orthorhombic barium aluminum telluride (BaAl2Te4) (space group Cccm, No. 66) by r2SCAN with spin–orbit coupling => σ_a/τ (undoped, 900 K) 0.00012 ×10¹⁸ per Ω m s, relaxation-time-normalized electrical conductivity of the undoped crystal parallel to the b axis at 900 K 9.5e-05 ×10¹⁸ per Ω m s, intrinsic c-axis conductivity normalised by the relaxation time τ at 900 K 9.6e-05 ×10¹⁸ per Ω m s
monoclinic calcium lutetium niobium oxide (Ca2LuNbO6) (space group P2_1/c, No. 14) by r2SCAN (remark: without LO-TO splitting) => ω_max(Γ) 777 cm⁻¹
orthorhombic Y3MgRhIr2Sn2 (space group Amm2, No. 38) by r2SCAN => bulk modulus 112 GPa
cubic lutetium magnesium sulfide (Lu2MgS4) (space group Fd-3m, No. 227), at 600 K by r2SCAN => third-order force as a percentage of the second-order force for classical thermal displacements 26, 4ph percentage of the scattering rate of heat-carrying modes 14, wave-like tunneling share of κ_L in percent 6